With r²SCAN+U, we obtain for Sr2Cr3O8 (space group P-1) (temperature: 600 K) a heat-carrier mean free path (median) of 22 nm, a median heat-carrier speed of 3.5 km s⁻¹ and a thermal-conductivity-weighted median phonon lifetime of 5.5 ps.
With r2SCAN meta-GGA, we obtain for LaPtO3 (space group Pbcm) (temperature: 600 K) a heat-carrier mean free path (median) of 15 nm, a median heat-carrier speed of 2.2 km s⁻¹ and a thermal-conductivity-weighted median phonon lifetime of 5.9 ps.
Calculations on YSc(BO3)2 (space group R-3) (temperature: 300 K) with r2SCAN meta-GGA yield a heat-carrier mean free path (median) of 35 nm, a median heat-carrier speed of 3.9 km s⁻¹ and a thermal-conductivity-weighted median phonon lifetime of 8.0 ps.
With r²SCAN+U, we obtain for zincochromite (zinc chromite) (temperature: 300 K) a heat-carrier mean free path (median) of 240 nm, a median heat-carrier speed of 3.7 km s⁻¹ and a thermal-conductivity-weighted median phonon lifetime of 53 ps.
Calculations on Sr9Cu2Zn4O14 (space group C2/m) (temperature: 600 K) with r2SCAN meta-GGA yield a heat-carrier mean free path (median) of 16 nm, a median heat-carrier speed of 2.5 km s⁻¹ and a thermal-conductivity-weighted median phonon lifetime of 6.0 ps.
With r2SCAN meta-GGA, we obtain for CaB2C6 (space group Fmm2) (temperature: 600 K) a heat-carrier mean free path (median) of 14 nm, a median heat-carrier speed of 9.8 km s⁻¹ and a thermal-conductivity-weighted median phonon lifetime of 1.3 ps.
Calculations on Cu2CdSiTeS3 (space group Cm) (temperature: 300 K) with r2SCAN meta-GGA yield a heat-carrier mean free path (median) of 150 nm, a median heat-carrier speed of 2.3 km s⁻¹ and a thermal-conductivity-weighted median phonon lifetime of 48 ps.
With r2SCAN meta-GGA, we obtain for melilite-type Sm2Be2GeO7 (temperature: 300 K) a heat-carrier mean free path (median) of 110 nm, a median heat-carrier speed of 3.5 km s⁻¹ and a thermal-conductivity-weighted median phonon lifetime of 24 ps.
Calculations on Mo(PO4)F (space group C2/m) (at 300 K) with r²SCAN+U yield a heat-carrier mean free path (median) of 14 nm, a median heat-carrier speed of 3.0 km s⁻¹ and a thermal-conductivity-weighted median phonon lifetime of 4.1 ps.
With r²SCAN+rVV10, we obtain for CrAsSe3 (space group Pnma) (temperature: 300 K) a heat-carrier mean free path (median) of 16 nm, a median heat-carrier speed of 1.7 km s⁻¹ and a thermal-conductivity-weighted median phonon lifetime of 9.1 ps.
Calculations on YBi2O4Br (space group P4/mmm) (temperature: 300 K) with r2SCAN meta-GGA yield a heat-carrier mean free path (median) of 34 nm, a median heat-carrier speed of 2.2 km s⁻¹ and a thermal-conductivity-weighted median phonon lifetime of 16 ps.
Calculations on NiGa2TeO6 (space group C2/c) (temperature: 600 K) with r²SCAN+U yield a heat-carrier mean free path (median) of 23 nm, a median heat-carrier speed of 2.8 km s⁻¹ and a thermal-conductivity-weighted median phonon lifetime of 7.1 ps.
Calculations on Cu2NiSiO5 (space group C2/m) (at 300 K) with r²SCAN+U yield a heat-carrier mean free path (median) of 60 nm, a median heat-carrier speed of 3.5 km s⁻¹ and a thermal-conductivity-weighted median phonon lifetime of 17 ps.
Calculations on Sr4GaRuO8 (space group Cmmm) (temperature: 300 K) with r2SCAN meta-GGA yield a heat-carrier mean free path (median) of 27 nm, a median heat-carrier speed of 3.2 km s⁻¹ and a thermal-conductivity-weighted median phonon lifetime of 8.3 ps.
Calculations on Ba2CuO3 (space group Immm) (at 600 K) with r2SCAN meta-GGA yield a heat-carrier mean free path (median) of 12 nm, a median heat-carrier speed of 2.5 km s⁻¹ and a thermal-conductivity-weighted median phonon lifetime of 4.5 ps.
Calculations on nickel tantalate (NiTa2O6) (space group P321) (temperature: 600 K) with r²SCAN+U yield a heat-carrier mean free path (median) of 37 nm, a median heat-carrier speed of 2.9 km s⁻¹ and a thermal-conductivity-weighted median phonon lifetime of 12 ps.
With r²SCAN+rVV10, we obtain for RbCu3Se2 (space group P-3m1) (at 300 K) a heat-carrier mean free path (median) of 7.3 nm, a median heat-carrier speed of 1.8 km s⁻¹ and a thermal-conductivity-weighted median phonon lifetime of 4.4 ps.
Calculations on SrFe2(SeO3)4 (space group P2/m) (temperature: 600 K) with r²SCAN+U yield a heat-carrier mean free path (median) of 11 nm, a median heat-carrier speed of 2.6 km s⁻¹ and a thermal-conductivity-weighted median phonon lifetime of 4.4 ps.
With r²SCAN+rVV10, we obtain for InAsTe3 (space group P2_1/m) (temperature: 300 K) a heat-carrier mean free path (median) of 21 nm, a median heat-carrier speed of 1.5 km s⁻¹ and a thermal-conductivity-weighted median phonon lifetime of 13 ps.
With r²SCAN+U+rVV10, we obtain for O1-nickel(IV) oxide (temperature: 600 K) a heat-carrier mean free path (median) of 75 nm, a median heat-carrier speed of 5.3 km s⁻¹ and a thermal-conductivity-weighted median phonon lifetime of 11 ps.